Calculated properties

Na2NiPd2O6 (C2/m) by r2SCAN+U shifted to the HSE06 gap → RI (λ = 589 nm, ⊥ ab plane) 2.25, refractive index for 589 nm light polarised parallel to the b-axis 2.69, refractive index at 589 nm for light polarized along a 2.71
Sr$_2$HfTe$_4$ (#55) by r2SCAN+rVV10 → ΔH$_f$ -1.50 eV atom⁻¹